{"formula": "SiF₄", "sg": "I4̄3m, #217", "xc": "r2SCAN+rVV10", "shear modulus [GPa]": 6, "Young's modulus [GPa]": 15}